Simulation summary

We ran r2SCAN+rVV10 on orthorhombic Cs3K3Ba4Ta2O12 in F222 and found that its unit cell volume is 1789 Å³, its number of formula units Z is 4 and its volume per atom is 18.64 Å³. We ran r²SCAN on pyrite-type MnTe2 and found that its unit cell volume is 335.9 Å³ and its number of formula units Z is 4. When cubic YbCu2 in Fd-3m is calculated with r²SCAN, the unit cell volume is 396.0 Å³ and the number of formula units Z is 8. We ran r²SCAN on La2IrAg in P21/m and found that its unit cell volume is 215.3 Å³ and its number of atoms in the cell is 8.